Computed values

* orthorhombic ordered Cu$_2$Te$_{0.5}$Se$_{2.5}$ in Pmmn, orthorhombic: r²SCAN density 6.15 g/cm³, energy above competing phases 101 meV/atom, cohesive energy 3.11 eV/atom, states at Fermi level 0.64 per eV per atom
* orthorhombic MgTi$_3$N$_4$ in Cmmm, orthorhombic: r²SCAN density 4.87 g/cm³, energy above competing phases -2 meV/atom, cohesive energy 6.13 eV/atom, states at Fermi level 0.31 per eV per atom
* Al2BiSbP2TeS8 in #1: r2SCAN+rVV10 density 3.21 g/cm³, energy above competing phases 165 meV/atom, cohesive energy 3.59 eV/atom
* tetragonal V$_2$Mo in I4/mmm, tetragonal: r²SCAN (remark: elastically unstable) density 7.85 g/cm³
* rhombohedral ordered MgTe$_{0.25}$Se$_{0.75}$ in R3m, rhombohedral: r²SCAN density 3.42 g/cm³, energy above competing phases 24 meV/atom, cohesive energy 3.43 eV/atom
* amorphous Si–Y–Ta–O–N (30.5 at.% Si, 3.6 at.% Y, 1.8 at.% Ta, 50.7 at.% O and 13.5 at.% N): a learned potential density 3.040 g/cm³, number density 73.217 atoms/nm³, mean coordination of the cations 4.262
* amorphous GaGeSbTe (atomic ratio Ga:Ge:Sb:Te = 24:31:10:35): r2SCAN+rVV10 (remark: a learned potential made the glass) density 5.466 g/cm³, Young's modulus 42.703 GPa, mean coordination 3.447, mean bond length 2.631 Å, formation energy -0.051 eV/atom
* orthorhombic ScSbO$_3$ in Pnma, orthorhombic: r²SCAN density 5.55 g/cm³, energy above competing phases 154 meV/atom, cohesive energy 5.50 eV/atom
* orthorhombic TcCd$_{11}$As$_{24}$ in C222, orthorhombic: r2SCANh density 5.78 g/cm³, energy above competing phases 77 meV/atom
* orthorhombic Ag$_2$BiGeO$_5$ in Pbca, orthorhombic: r2SCAN+rVV10 density 7.21 g/cm³, energy above competing phases 82 meV/atom, cohesive energy 4.04 eV/atom
* ZrMoN2 in P-6m2: r²SCAN density 8.16 g/cm³, cohesive energy 6.22 eV/atom, states at Fermi level 0.337 per eV per atom
* Hf3C2 in C2/m: r2SCAN+rVV10 density 12.55 g/cm³, energy above competing phases -13 meV/atom, cohesive energy 8.05 eV/atom, states at Fermi level 0.33 per eV per atom
* rhombohedral Sr$_2$TiBiSe$_6$ in R-3, rhombohedral: r²SCAN density 5.310 g/cm³, mean distance to the nearest neighbour 2.694 Å, lattice constant a 7.578 Å, lattice constant c 17.09 Å, mean distance from the Se site to its 2 nearest neighbours 2.720 Å
* amorphous Si–La–Ti–O–N (24.6 at.% Si, 12.5 at.% La, 1.9 at.% Ti, 39.7 at.% O and 21.4 at.% N): a learned potential density 4.156 g/cm³, number density 72.575 atoms/nm³, mean coordination of the cations 5.083
* K2Ba3Nb2Re2O13 in Cmcm: r²SCAN density 6.90 g/cm³, energy above competing phases 55 meV/atom, cohesive energy 5.90 eV/atom, states at Fermi level 0.07 per eV per atom
* monoclinic LaBO$_3$ in C2/c, monoclinic: r²SCAN density 5.21 g/cm³, energy above competing phases 27 meV/atom, cohesive energy 7.05 eV/atom; vs experimental value: LaBO3 (high-temperature monoclinic, P21/m): density = 5.06 g/cm³ (directly measured density)
* monoclinic Pt$_2$Sn$_2$SeS in P2$_1$, monoclinic: r²SCAN density 10.09 g/cm³, energy above competing phases 9 meV/atom, cohesive energy 4.54 eV/atom
* tetragonal SrScAlSe$_4$ in P4/nbm, tetragonal: HSE density 3.917 g/cm³, mean distance to the nearest neighbour 2.555 Å, lattice constant a 7.831 Å, lattice constant c 6.573 Å, mean distance from the Sc site to its 4 nearest neighbours 2.576 Å
* amorphous Si–Ba–La–O–N (23.7 at.% Si, 10.1 at.% Ba, 5.1 at.% La, 53.2 at.% O and 7.9 at.% N): r2SCAN+rVV10 (remark: a learned potential made the glass) density 4.00 g/cm³
* orthorhombic TaGe in Pnma, orthorhombic: r²SCAN density 11.88 g/cm³, energy above competing phases 216 meV/atom, cohesive energy 6.04 eV/atom, states at Fermi level 0.61 per eV per atom
* FeCoB glass (atomic ratio Fe:Co:B = 55:34:11): r²SCAN (remark: a learned potential made the glass) density 7.87 g/cm³
* monoclinic TlBe$_2$F$_5$ in C2/c, monoclinic: r²SCAN density 4.61 g/cm³
* TiWZr glass (atomic ratio Ti:W:Zr = 49:33:18): r²SCAN (remark: a learned potential made the glass) density 9.341 g/cm³, mean coordination 12.5, mean bond length 2.949 Å, formation energy 0.179 eV/atom
* monoclinic IrRhPt$_{10}$ in C2/m, monoclinic: r²SCAN density 20.63 g/cm³, mean distance to the nearest neighbour 2.754 Å, lattice constant a 7.825 Å, lattice constant b 7.826 Å, lattice constant c 6.220 Å, β of the conventional cell 108.3 °
* tetragonal BeGeSb$_2$ in I-42d, tetragonal: r²SCAN density 5.32 g/cm³, energy above competing phases 9 meV/atom, cohesive energy 3.19 eV/atom
* monoclinic HgSi$_{29}$N$_{40}$ in Pm, monoclinic: r²SCAN density 3.52 g/cm³, energy above competing phases 105 meV/atom, cohesive energy 5.81 eV/atom
* amorphous Zr61Si39: r²SCAN (remark: a learned potential made the glass) density 5.673 g/cm³, mean coordination 11.723, mean bond length 3.022 Å, formation energy -0.615 eV/atom
* tetragonal Cu$_8$Ag in I4/mmm, tetragonal: r²SCAN density 9.38 g/cm³, energy above competing phases 45 meV/atom, cohesive energy 3.74 eV/atom, states at Fermi level 0.29 per eV per atom
* fairfieldite (Ca$_2$Mn(PO$_4$)$_2$·2H$_2$O): r2SCAN+U+rVV10 density 3.15 g/cm³, energy above competing phases -7 meV/atom; vs experimental value: density = 3.095 g/cm³ (fairfieldite, single crystal, X-ray density, X-ray diffraction)
* RbCu4Se3 in P4/mmm: GGA-PBEsol density 6.18 g/cm³, energy above competing phases 19 meV/atom, states at Fermi level 0.36 per eV per atom
* orthorhombic Zr$_5$Ge$_2$Si$_2$ in Cmce, orthorhombic: r²SCAN (remark: elastically unstable) density 6.30 g/cm³
* tetragonal HfRuRh$_2$In$_2$ in P4mm, tetragonal: r²SCAN density 11.90 g/cm³, cohesive energy 5.36 eV/atom, states at Fermi level 0.443 per eV per atom